First-principles data

Calculations on Cs5Co2O7 [P21] with r2SCAN+U yield a formation enthalpy of -1.3 eV/atom.
Calculations on CaSn6Te2 [P-3m1] with GGA-PBEsol yield a formation enthalpy of -0.3 eV/atom.
Calculations on Ba3Tm4O9 [R3] with GGA-PBEsol yield a formation enthalpy of -3.3 eV/atom.
Calculations on phosphorus triiodide (PI3) [P63] with r2SCAN+rVV10 yield a formation enthalpy of -0.1 eV/atom. In experiments on PI3 (P63), the formation enthalpy is -10.9 kcal/mol (hexagonal, 298 K).